Computed values

Formula  Space group  Theory  Result
Mg2VN3  Cmc21, no. 36  HSE  calculated minimum direct band gap 3.43 eV
SrBeSiO4  P4122, no. 91  r²SCAN  rigidity modulus 70 GPa; E 178 GPa
Bi6GaO12  R-3  r²SCAN  ΔHf -1.18 eV/atom
Sr2Rh3PdSn4  P-4m2, no. 115  r²SCAN  interband contribution to ε2 at 0.5 eV 101; interband contribution to ε2 at 0.75 eV 53; interband contribution to ε2 at 1 eV 29; interband contribution to ε2 at 1.25 eV 23; interband contribution to ε2 at 1.5 eV 13; interband contribution to ε2 at 2 eV 10